Computed values

SevenNet-l3i5 (machine-learned potential) run on HfSiO4 in R-3m, rhombohedral finished: volume of the unit cell (hexagonal axes, Z = 6) = 839.6 Å³
DFT-PBEsol run on Ga2PtZr in Cmcm, orthorhombic finished: unit cell volume = 264.1 Å³, number of atoms in the cell = 16
r2SCAN+rVV10 run on LaCuBi2 in P4/nmm finished: cell volume = 211.0 Å³, number of atoms in the cell = 8
r2SCAN+U+rVV10 run on NiZrSnO6 in P21212 finished: unit-cell volume = 198.5 Å³, number of formula units Z = 2
DFT-PBEsol run on AlNb3 in Fm-3m finished: conventional cell volume = 273.2 Å³, number of atoms in the cell = 16
PET-OMat-S (machine-learned potential) run on RhIrFe2Ti4 in P4/mmm, tetragonal finished: unit cell volume (Z = 1) = 113.5 Å³
r2SCAN+rVV10 run on Ba16OTe15 in R3m, rhombohedral finished: unit cell volume (hexagonal axes) = 4101 Å³, number of formula units Z = 3
DFT-r2SCAN run on Ru8CrV6Ti in Pm-3m, cubic finished: unit cell volume = 217.3 Å³, number of atoms in the cell = 16
r2SCAN+U run on V3CeCa3NaO13 in P2_1, monoclinic finished: volume of the unit cell = 569.5 Å³, number of atoms in the cell = 42
MACE-MPA-0 (machine-learned potential) run on RuZn3 in P6_3/mmc, hexagonal finished: unit cell volume (8 atoms) = 110.5 Å³
DFT-r2SCAN run on Tc7MoZr2Sc2 in P3m1, trigonal finished: unit cell volume (12 atoms) = 204.6 Å³
PET-OMat-S (machine-learned potential) run on AlBP2 in P3m1, trigonal finished: unit cell volume (Z = 1) = 64.54 Å³, volume per atom = 16.14 Å³
r2SCAN+rVV10 run on AcInBi2 in P4/mmm finished: conventional cell volume (Z = 1) = 126.1 Å³
SOGGA run on In2Ag2MgSr in C2/m, monoclinic finished: unit cell volume (12 atoms) = 286.4 Å³
DFT-r2SCAN run on Pt4Co5 in P4/mmm, tetragonal finished: volume of the conventional unit cell (18 atoms) = 235.8 Å³, volume per atom = 13.10 Å³
DFT (LDA) run on Cd2SiGePAs3 in P1 finished: cell volume V = 185.2 Å³, number of formula units Z = 1, volume per atom = 23.15 Å³